DFT results

AlZr₃Hf₃Sb₂ (P-62m, No. 189)
functional: DFT (r2SCAN)
interband contribution to ε_2 at 0.5 eV: 36
interband contribution to ε_2 at 0.75 eV: 32
interband contribution to ε_2 at 1 eV: 32
interband contribution to ε_2 at 1.25 eV: 38
interband contribution to ε_2 at 1.5 eV: 34
interband contribution to ε_2 at 2 eV: 21